Computed values

ordered Ta₀.₅Nb₀.₅C (P6̄m2) | DFT-PBEsol | volume of the conventional unit cell (4 atoms) 45.28 Å³ | volume per atom 11.32 Å³
Sc₂ZrN₃ (P2/m) | r2SCAN+rVV10 | volume of the conventional unit cell (24 atoms) 276.2 Å³ | volume per atom 11.51 Å³
Zr3Te2 (I4/mmm) | r2SCAN+rVV10 | volume of the conventional unit cell (10 atoms) 256.1 Å³ | volume per atom 25.61 Å³
NaMn₃ZnAs₃ (R3̄m) | DFT-r2SCAN | volume of the conventional unit cell (hexagonal axes, Z = 6) 929.8 Å³
Y₂ZrNiCu₂Al₃ (Amm2) | SevenNet-l3i5 (machine-learned potential) | volume of the conventional unit cell 323.9 Å³ | number of atoms in the cell 18 | volume per atom 17.99 Å³
BaCdSe₂ (Pnma) | r2SCAN+rVV10 | volume of the conventional unit cell 472.8 Å³ | number of atoms in the cell 16
BaAg2Sn2 (I4/mmm) | r2SCAN+rVV10 | volume of the conventional unit cell (10 atoms) 265.2 Å³
ordered Mg₀.₂₅Cd₀.₂₅Hg₀.₅Se (Pm) | DFT (LDA) | volume of the conventional unit cell 216.8 Å³ | number of atoms in the cell 8
Li4RuO4 (I4/m) | DFT-r2SCAN | volume of the conventional unit cell 182.6 Å³ | number of formula units Z 2 | volume per atom 10.14 Å³
In₄NSb₃ (Pmm2) | PET-OMAD-S (machine-learned potential) | volume of the conventional unit cell (8 atoms) 228.2 Å³ | volume per atom 28.53 Å³
CdInAsTe (R3m) | DFT-PBEsol | volume of the conventional unit cell (hexagonal axes, 12 atoms) 373.1 Å³
RbO3 (I4/mcm) | DFT-PBE | volume of the conventional unit cell (32 atoms) 639.6 Å³ | volume per atom 19.99 Å³